Calculated properties

With DFT (r2SCAN), we obtain for KNaTeO₃·3H₂O [P31c] an E_above_hull of 0.0 meV per atom, a cohesive energy (E_coh) of 3.65 eV atom⁻¹, a mass per unit volume of 2.97 g/cc and an E_form (SOC) of -1.295 eV atom⁻¹.